Computed values

Compound; Symmetry; Method; Result; measured
CaScPt2Ga4; Amm2; r²SCAN; "energy above hull 21 meV/atom; cohesive energy 4.49 eV/atom; states at Fermi level 0.42 per eV per atom; unenhanced Sommerfeld coefficient 8.00 mJ/(mol K²); density 8.82 g/cm³; formation energy with spin-orbit coupling -0.874 eV/atom"; -
Sc2HfZn2; Cmcm; r²SCAN; "energy above hull 83 meV/atom; cohesive energy 3.71 eV/atom; states at Fermi level 0.92 per eV per atom; unenhanced Sommerfeld coefficient 10.85 mJ/(mol K²); density 6.92 g/cm³; formation energy with spin-orbit coupling -0.244 eV/atom"; -
monoclinic Mo2NiP3; C2/m, no. 12; r²SCAN; "energy above hull 74 meV/atom; cohesive energy 4.93 eV/atom; states at Fermi level 0.46 per eV per atom; unenhanced Sommerfeld coefficient 6.48 mJ/(mol K²); density 6.79 g/cm³"; -
triclinic Mn22GeC6; P-1, no. 2; r²SCAN; "energy above hull 92 meV/atom; cohesive energy 4.15 eV/atom; states at Fermi level 0.59 per eV per atom; unenhanced Sommerfeld coefficient 40.0 mJ/(mol K²); density 7.21 g/cm³"; -
FeZn13; C2/m; r²SCAN; "energy above hull 0.0 meV/atom; cohesive energy 1.71 eV/atom; states at Fermi level 0.23 per eV per atom; unenhanced Sommerfeld coefficient 7.6 mJ/(mol K²); density 7.62 g/cm³"; density 7.18 g/cm³ (monoclinic)
hexagonal Ca3Mg5Ag; P-62m, no. 189; r²SCAN; "energy above hull 80 meV/atom; cohesive energy 2.06 eV/atom; states at Fermi level 0.71 per eV per atom; unenhanced Sommerfeld coefficient 15.12 mJ/(mol K²); density 2.31 g/cm³"; -
orthorhombic RhPt3; Cmmm, no. 65; r²SCAN; "energy above hull 18 meV/atom; cohesive energy 5.63 eV/atom; states at Fermi level 1.42 per eV per atom; unenhanced Sommerfeld coefficient 13.36 mJ/(mol K²); density 19.08 g/cm³; formation energy with spin-orbit coupling -0.011 eV/atom"; -
VRuAg2; P4/nmm; r²SCAN; "energy above hull 97 meV/atom; cohesive energy 4.24 eV/atom; states at Fermi level 0.50 per eV per atom; unenhanced Sommerfeld coefficient 4.72 mJ/(mol K²); density 9.89 g/cm³"; -
orthorhombic CoNiIr; Imm2, no. 44; r²SCAN; "energy above hull 63 meV/atom; cohesive energy 5.46 eV/atom; states at Fermi level 0.99 per eV per atom; unenhanced Sommerfeld coefficient 6.99 mJ/(mol K²); density 14.16 g/cm³; formation energy with spin-orbit coupling 0.034 eV/atom"; -
tetragonal HfZr2Ga9; P4/mmm, no. 123; r²SCAN; "energy above hull 43 meV/atom; cohesive energy 4.05 eV/atom; states at Fermi level 0.37 per eV per atom; unenhanced Sommerfeld coefficient 10.6 mJ/(mol K²); density 8.04 g/cm³; formation energy with spin-orbit coupling -0.441 eV/atom"; -
cubic V3Zn3N; Fd-3m, no. 227; r²SCAN; "energy above hull 48 meV/atom; cohesive energy 3.82 eV/atom; states at Fermi level 0.65 per eV per atom; unenhanced Sommerfeld coefficient 10.78 mJ/(mol K²); density 7.23 g/cm³"; -
Sc4Co2NiIr; R-3m; r²SCAN; "energy above hull 9 meV/atom; cohesive energy 5.24 eV/atom; states at Fermi level 0.35 per eV per atom; unenhanced Sommerfeld coefficient 6.64 mJ/(mol K²); density 7.12 g/cm³; formation energy with spin-orbit coupling -0.569 eV/atom"; -